Bi2MgO4 (space group C2/m, no. 12) / r2SCAN meta-GGA / net magnetic moment 0.00 μB per formula unit
Tl2CrU2S6 (space group C2/m, no. 12) / r2SCAN+rVV10 / total magnetic moment 8.00 μB per formula unit
CuAlTeS (space group I212121) / r2SCAN meta-GGA / total spin moment 0.00 μB per formula unit
Sr2SiS4 (space group P2_1, no. 4) / r2SCAN meta-GGA / magnetic moment 0.00 μB per formula unit
Cu7Zn4Ge (space group P-1) / r2SCAN+rVV10 / total spin moment per formula unit 0.00 μB
LiFeC2O6 (space group R-3, no. 148) / r2SCAN meta-GGA (remark: not the ground state) / magnetic moment 5.0 μB per formula unit
W2CoBeSi2 (space group Ama2) / r2SCAN meta-GGA / magnetic moment 0.00 μB/formula unit
Fe6AlGe (space group P4/mmm, no. 123) / DFT-LDA / net moment 12.21 μB/formula unit
Bi2FeAlO6 (space group R3) / TPSS (remark: not the ground state) / net moment 5.0 μB/formula unit
HfW2O8 (space group C2/m) / r2SCAN+rVV10 / magnetic moment per formula unit 0.00 μB
EuInAl3 (space group Imma, no. 74) / PBE+U / net moment per formula unit 0.00 μB
TaNbGe2As6 (space group C2/m, no. 12) / r2SCAN+rVV10 / magnetic moment 0.00 μB per formula unit
SrLa3Al8 (space group P-4m2, no. 115) / r2SCAN meta-GGA / net moment per formula unit 0.00 μB
CuCl2 (space group Pnnm) / DFT-LDA / net magnetic moment 0.47 μB per formula unit
CuNb2S4 (space group R3m) / r2SCAN meta-GGA / net magnetic moment per f.u. 0.00 μ_B
FeCo3 (space group Pm-3m, no. 221) / WC / magnetic moment 7.36 μB/formula unit